Calculated properties

crystal  space group  case  observed  functional  remark  result
ZrIr3Al2  P4/mmm  -  -  r²SCAN  -  absorption of a small sphere in water (400 to 700 nm) 12 μm²/μm³; absorption of a small sphere in water (700 to 1350 nm) 9.7 μm²/μm³
Ga$_{2}$GeO$_{5}$  Cmcm  germanium-on-gallium antisite defect  -  r2SCAN with HSE06 band edges  further charges may be stable  unpaired electrons (charge +1) 0.00; unpaired electrons (charge 0) 1
Au$_{3}$Sr$_{7}$  P6$_{3}$mc  -  -  r²SCAN  -  absorption of a small sphere in water (400 to 700 nm) 61 μm²/μm³; absorption of a small sphere in water (700 to 1350 nm) 6.3 μm²/μm³
thallium indium disulfide-III  P6$_{3}$/mmc  mobile electrons  -  HSE06+SOC  -  highest power factor over relaxation time (with a coefficient of at least 100 microvolt per K, 900 K) 21 ×10¹⁰ W/(m K² s)
H-terminated diamond (110) with a TiAl overlayer  -  -  -  r²SCAN  -  interface energy 0.84 J/m²
manganese(III) fluoride  P4$_{2}$/mnm  -  MnF3 (C2/c): Curie-Weiss temperature 8 K; MnF3 (perovskite): Néel temperature 43 K  r2SCAN+U  -  Neel temperature 129 K; mean field temperature 201 K; Curie Weiss temperature 159 K; magnon bandwidth 48 meV; fastest magnon speed 2.9 km/s; slowest magnon speed 1.6 km/s
Tl2Te  P-3m1  -  -  WC  doubtful: the gap is so narrow that the bands may be crossed or inverted  calculated band gap 0.03 eV
ordered AlSb$_{0.5}$As$_{0.5}$  I$\bar{4}$2d  -  -  r²SCAN  -  volume 26.0 Å³/atom
SrAgBi  F-43m  (110) surface, 5.0 Å film  -  HISS+SOC  -  surface ionization energy 3.68 eV
Zn$_{2}$MgY$_{2}$  P4/mbm  -  -  r²SCAN  -  interband ε2 (0.5 eV) 71; interband ε2 (0.75 eV) 54; interband ε2 (1 eV) 45; interband ε2 (1.25 eV) 21; interband ε2 (1.5 eV) 11; interband ε2 (2 eV) 15
Sn$_{2}$CdO$_{3}$  P4mm  -  -  TASK  -  mean electron mass 0.84 m_e
WMoO4  P-6m2  -  -  r2SCAN+U  -  volume 11.9 Å³/atom